Within r2SCAN meta-GGA, Ba6Tl5 (Immm) is found to have a magnetic moment of 0.10 μB per atom.
AcZnAsO (P4/nmm) was studied in HSE06 hybrid DFT, where its magnetic moment equals 0.00 μB per atom.
TiMn4Sn (F-43m) was studied in r2SCAN meta-GGA, where its magnetic moment equals 0.00 μB per atom.
Within HSE06 hybrid DFT, CrAl3 (I4/mmm) (+1% uniaxial deformation along [001]) (remark: not the ground state) is found to have a magnetic moment of 0.68 μB per atom.
TcOCl2 (Immm) was studied in r2SCAN+rVV10, where its magnetic moment equals 0.00 μB per atom.
Rb3Cr2NpSe6 (C2/m) was studied in r2SCAN+rVV10, where its magnetic moment equals 0.83 μB per atom.
Within HISS, the (100) surface of Fe3Pt (I4/mmm) (9.1 Å film) (remark: doubtful: the run may have ended in a false, metastable or unconverged electronic or spin state) is found to have a magnetic moment of 2.51 μB per atom.
Within r2SCAN+rVV10, C14H32Cl8Fe2N4O6 (P-1) is found to have a magnetic moment of 0.00 μB per atom.
Within r2SCAN meta-GGA, NaPb2BiO6 (R3) is found to have a magnetic moment of 0.00 μB per atom.
Within r2SCAN meta-GGA, CsK4BaMg8Ga8(NO)F48·2H2O (P1) is found to have a magnetic moment of 0.00 μB per atom.
Within r2SCAN meta-GGA, YFe8Al4 (I4/mmm) is found to have a magnetic moment of 1.46 μB per atom.
Within r2SCANh, CdInAlSe4 (I-4) is found to have a magnetic moment of 0.00 μB per atom.